r2SCAN+U run on Ni0.75Fe0.25MoO4 [P2/c, No. 13], random solid solution finished: mean absolute spin magnetic moment within Ni atomic spheres = 1.69 μB, mean absolute spin magnetic moment within Fe atomic spheres = 3.39 μB
r2SCAN+U run on Sr3V1.5Ti0.5O7 [I4/mmm], random alloy finished: mean absolute spin magnetic moment within V atomic spheres = 0.73 μB
r2SCAN run on Gd3Nb0.2Sb0.8O7 [Cmcm, No. 63], random solid solution finished: mean absolute spin magnetic moment within Gd atomic spheres = 6.85 μB
r2SCAN run on Cr0.5Zn0.5Pt3 [Pm-3m, No. 221], random solid solution finished: mean absolute spin magnetic moment within Cr atomic spheres = 3.06 μB
r2SCAN+U run on GdV0.5Fe0.5O3 [Pnma, No. 62], random solid solution finished: mean absolute spin magnetic moment within Gd atomic spheres = 6.85 μB, mean absolute spin magnetic moment within Fe atomic spheres = 3.93 μB, mean absolute spin magnetic moment within V atomic spheres = 1.44 μB